Calculated properties

According to r2SCAN meta-GGA, the (103) surface of RuMn<sub>2</sub>V<sub>3</sub> [P4/mmm] has an adsorption energy of whole H2O in r2SCAN of -0.79 eV.